Calculated properties

Formula	Space group	Functional	Remark	Result
amorphous Fe72B14Co14	-	r2SCAN	a learned potential made the glass	S_vib at T = 300 K 3.13 k_B per atom; zero-point energy per atom 45.4 meV atom⁻¹
CaPd3Rh4O12	Im-3, no. 204	r2SCAN	-	ΔE_hull 73 meV atom⁻¹; E_coh per atom 4.55 eV per atom; electronic DOS g(EF) 0.56 per eV per atom; bare electronic specific heat coefficient γ 26.2 mJ/(mol K²); theoretical density 7.52 g/cm3
Ca3Cu2	Cmc21, no. 36	r2SCAN+rVV10	-	ΔE_hull 0.0 meV atom⁻¹; E_coh per atom 3.05 eV per atom; electronic DOS g(EF) 0.64 per eV per atom; bare electronic specific heat coefficient γ 7.55 mJ/(mol K²); theoretical density 3.01 g/cm3
Mg5AgIn6	Immm, no. 71	r2SCAN	-	ΔE_hull 20 meV atom⁻¹; E_coh per atom 2.27 eV per atom; electronic DOS g(EF) 0.36 per eV per atom; bare electronic specific heat coefficient γ 10.1 mJ/(mol K²); theoretical density 5.72 g/cm3
SrCu8Zn4	I4/mmm, no. 139	r2SCAN	-	ΔE_hull 68 meV atom⁻¹; E_coh per atom 3.04 eV per atom; electronic DOS g(EF) 0.36 per eV per atom; bare electronic specific heat coefficient γ 10.9 mJ/(mol K²); theoretical density 7.72 g/cm3
BaZn2Al2	I4/mmm	r2SCAN	-	ΔE_hull 3 meV atom⁻¹; E_coh per atom 2.71 eV per atom; electronic DOS g(EF) 0.39 per eV per atom; bare electronic specific heat coefficient γ 4.60 mJ/(mol K²); theoretical density 4.82 g/cm3
Ru3Pt2Ag	Cm, no. 8	PBEsol+DMFT	-	electronic specific heat coefficient 19.140 mJ/(mol K²)
Sr8ZnBi5	I-4, no. 82	r2SCAN+rVV10	-	ΔE_hull 76 meV atom⁻¹; E_coh per atom 3.10 eV per atom; electronic DOS g(EF) 0.14 per eV per atom; bare electronic specific heat coefficient γ 4.5 mJ/(mol K²); theoretical density 5.83 g/cm3; formation energy E_f calculated with spin–orbit coupling (SOC) -0.948 eV per atom
CeCuSb2	P4/nmm, no. 129	r2SCAN	-	ΔE_hull 0.0 meV atom⁻¹; E_coh per atom 4.02 eV per atom; electronic DOS g(EF) 0.48 per eV per atom; bare electronic specific heat coefficient γ 4.52 mJ/(mol K²); theoretical density 7.65 g/cm3; formation energy E_f calculated with spin–orbit coupling (SOC) -0.779 eV per atom
Nb2IrAl3	P63/mmc, no. 194	PBEsol+DMFT	-	electronic specific heat coefficient 8.316 mJ/(mol K²)
ScSbO4	Cmmm	first-order quasi-harmonic phonons in HSE06 (with r2SCAN's k-mesh correction)	-	αL (directional avg., 300 K, HSE06) 4.2 ppm/K; linear expansion coefficient α averaged over 300–1000 K with the HSE06 hybrid functional 5.6 ppm/K; mode-averaged Gruneisen parameter ⟨γ⟩ from HSE06 at T = 300 K 0.90; HSE06-calculated thermal pressure slope αV·KT at 300 K 2.28 MPa/K; B_Reuss at 300 K from HSE06 179.7 GPa; HSE06 isobaric heat capacity at 300 K 109.8 J/(mol K)
ScZrGa4	Immm, no. 71	r2SCAN	-	ΔE_hull 57 meV atom⁻¹; E_coh per atom 4.09 eV per atom; electronic DOS g(EF) 0.30 per eV per atom; bare electronic specific heat coefficient γ 4.26 mJ/(mol K²); theoretical density 6.59 g/cm3
amorphous Ta20.1Ga11.8O68.1	-	r2SCAN+rVV10	a learned potential made the glass	S_vib at T = 300 K 2.42 k_B per atom; zero-point energy per atom 72.1 meV atom⁻¹
HfMoGa2	Pnma, no. 62	r2SCAN	-	ΔE_hull 68 meV atom⁻¹; E_coh per atom 4.79 eV per atom; electronic DOS g(EF) 0.39 per eV per atom; bare electronic specific heat coefficient γ 3.72 mJ/(mol K²); theoretical density 10.31 g/cm3; formation energy E_f calculated with spin–orbit coupling (SOC) -0.371 eV per atom
Ti3V2Mo3	Immm, no. 71	r2SCAN	-	ΔE_hull 60 meV atom⁻¹; E_coh per atom 5.08 eV per atom; electronic DOS g(EF) 1.31 per eV per atom; bare electronic specific heat coefficient γ 24.72 mJ/(mol K²); theoretical density 7.24 g/cm3
Co2GaAl	P4/mmm, no. 123	r2SCAN	-	lowest optical phonon frequency at Γ (imaginary shown as negative) 201.7 cm^-1; direction-averaged CLTE at 300 K 9.647 ppm/K; Grüneisen parameter at 300 K 1.772; heat capacity at constant pressure (300 K) 91.16 J/(mol K); S_298.15 96.52 J/(mol K)
Ba2IrGa6	P-3m1, no. 164	r2SCAN	-	ΔE_hull 110 meV atom⁻¹; E_coh per atom 3.59 eV per atom; electronic DOS g(EF) 0.39 per eV per atom; bare electronic specific heat coefficient γ 8.19 mJ/(mol K²); theoretical density 6.85 g/cm3; formation energy E_f calculated with spin–orbit coupling (SOC) -0.455 eV per atom
alpha-NbPd3	-	PBEsol+DMFT	-	electronic specific heat coefficient 5.456 mJ/(mol K²)
Au2RuMoO6	P3, no. 143	PET-OMat, harmonic, on a structure that the potential relaxed and DFT didn't	-	first phononic band gap edge ratio from a machine-learned interatomic potential (upper/lower, 1 when there is no gap) 1.02; zero-point vibrational energy (ZPVE) from a machine-learning interatomic potential 59.6 meV atom⁻¹; vibrational entropy at 298 K from a machine-learning potential 247 J/(mol K)
YAu8Ga2	C2/m, no. 12	r2SCAN	-	ΔE_hull 39 meV atom⁻¹; E_coh per atom 3.71 eV per atom; electronic DOS g(EF) 0.27 per eV per atom; bare electronic specific heat coefficient γ 7.0 mJ/(mol K²); theoretical density 14.7 g/cm3; formation energy E_f calculated with spin–orbit coupling (SOC) -0.337 eV per atom
MnCr2Se6	C2/m	r2SCAN+rVV10	-	S_vib(50 K) 32.4 J/(mol K); S_vib(100 K) 105.3 J/(mol K); S_vib(200 K) 226.8 J/(mol K); S_vib(298 K) 308.7 J/(mol K); S_vib(600 K) 460.8 J/(mol K); S_vib(1000 K) 574.2 J/(mol K)
Cd4BeSe5	I-4, no. 82	r2SCAN+rVV10	-	S_vib(50 K) 69 J/(mol K); S_vib(100 K) 161 J/(mol K); S_vib(200 K) 296 J/(mol K); S_vib(298 K) 386 J/(mol K); S_vib(600 K) 554 J/(mol K); S_vib(1000 K) 680 J/(mol K)
MgMn2GaO6	P1	r2SCAN+U	-	S_vib(50 K) 4 J/(mol K); S_vib(100 K) 24 J/(mol K); S_vib(200 K) 89 J/(mol K); S_vib(298 K) 153 J/(mol K); S_vib(600 K) 301 J/(mol K); S_vib(1000 K) 421 J/(mol K)
K4Hg2PoSe	I41/amd, no. 141	r2SCAN+rVV10, harmonic, at constant volume	-	CV(298 K) from r2SCAN harmonic phonons 196.0 J/(mol K)
MgCoGa2	P21/c, no. 14	r2SCAN	-	ΔE_hull 0.0 meV atom⁻¹; E_coh per atom 3.25 eV per atom; electronic DOS g(EF) 0.14 per eV per atom; bare electronic specific heat coefficient γ 1.28 mJ/(mol K²); theoretical density 6.22 g/cm3
La8Pd5Au	I-4, no. 82	r2SCAN	-	ΔE_hull 34 meV atom⁻¹; E_coh per atom 4.66 eV per atom; electronic DOS g(EF) 1.03 per eV per atom; bare electronic specific heat coefficient γ 33.9 mJ/(mol K²); theoretical density 7.78 g/cm3; formation energy E_f calculated with spin–orbit coupling (SOC) -0.713 eV per atom
Cu3Sn	P63/mmc, no. 194	r2SCAN, harmonic	-	r2SCAN first phonon gap ω_top/ω_bottom (no gap = 1) 1; zero-point energy (ZPE) calculated with r2SCAN 24.6 meV atom⁻¹; entropy of lattice vibrations at 298 K at the r2SCAN level 153.6 J/(mol K)
Y2Ni4InGa3	P-4m2, no. 115	r2SCAN	-	ΔE_hull 59 meV atom⁻¹; E_coh per atom 4.31 eV per atom; electronic DOS g(EF) 0.71 per eV per atom; bare electronic specific heat coefficient γ 16.7 mJ/(mol K²); theoretical density 7.30 g/cm3
W2MoSi6	C222, no. 21	r2SCAN	-	ΔE_hull 57 meV atom⁻¹; E_coh per atom 5.82 eV per atom; electronic DOS g(EF) 0.008 per eV per atom; bare electronic specific heat coefficient γ 0.162 mJ/(mol K²); theoretical density 8.75 g/cm3; formation energy E_f calculated with spin–orbit coupling (SOC) -0.291 eV per atom
GdV6Sn6	P6/mmm	r2SCAN	-	ΔE_hull 0.0 meV atom⁻¹; E_coh per atom 4.25 eV per atom; electronic DOS g(EF) 0.45 per eV per atom; bare electronic specific heat coefficient γ 13.8 mJ/(mol K²); theoretical density 7.83 g/cm3; formation energy E_f calculated with spin–orbit coupling (SOC) -0.275 eV per atom
Ti11Ni4Ga9	Cmmm, no. 65	r2SCAN	-	ΔE_hull 32 meV atom⁻¹; E_coh per atom 4.50 eV per atom; electronic DOS g(EF) 0.47 per eV per atom; bare electronic specific heat coefficient γ 26.9 mJ/(mol K²); theoretical density 6.49 g/cm3
Li2In2SiS6	Cc	r2SCAN	-	heat capacity Cv at 50 K 63 J/(mol K); heat capacity Cv at 100 K 131 J/(mol K); heat capacity Cv at 200 K 210 J/(mol K); heat capacity Cv at 298 K 240 J/(mol K); heat capacity Cv at 600 K 265 J/(mol K); heat capacity Cv at 1000 K 271 J/(mol K)